Calculated properties

crystal  symmetry  theory  result
Cs4Al2S5 (cesium aluminum sulfide)  P-1  r2SCAN+rVV10  hole mass along an axis tilted 14° from [1−10] 4.3 m_0; effective hole mass along a direction tilted 6° from the c axis 7.3 m_0; hole mass along an axis tilted 17° from [110] 38 m_0
aubertite (CuAl(SO4)2Cl·14H2O)  -  r2SCAN+U+rVV10  Curie–Weiss temperature -0.050 K
3R-molybdenum sulfide selenide  R3m  r2SCAN+rVV10  electric field gradient (EFG) Vzz at molybdenum nuclei -7.12 ×10²¹ V/m²; electric field gradient asymmetry η at the molybdenum nucleus 0.00; magnitude of the Mo quadrupole coupling constant 3.79 MHz; highest zero-field quadrupole resonance frequency of the Mo nuclei 1.14 MHz; electric field gradient (EFG) Vzz at selenium nuclei -10.7 ×10²¹ V/m²; electric field gradient asymmetry η at the selenium nucleus 0.00
K2NpHfO6 (potassium neptunium hafnium oxide)  Fm-3m  r2SCAN+U  NN Np–O separation 2.07 Å; NN Hf–O separation 2.08 Å; NN K–O separation 2.94 Å